Calculated properties

## glassy Si0.34Te0.3Ga0.2Se0.16
r2SCAN+rVV10 results
remark: a learned potential made the glass
vibrational entropy at 300 K: 4.25 k_B per atom
zero-point energy: 35.7 meV/atom

## Fe3Mn5Ca4Sr4O24 (space group P1)
r2SCAN+U results
energy above hull: 38 meV/atom
states at Fermi level: 0.07 per eV per atom
unenhanced Sommerfeld coefficient: 6.8 mJ/(mol K²)
density: 5.11 g/cm³